First-principles data

HfZrTi2Ge8 (Pmm2), 1 + 1 superlattice | PBEsol | enthalpy of formation: -0.57 eV per atom
Pm-3m PdCu3(100) on R-3m CuAlO2(01-12) | r2SCAN+rVV10 (remark: this method failed a lab check: work of separation) | work per unit area to separate the interface into two free surfaces: 1.39 J/m²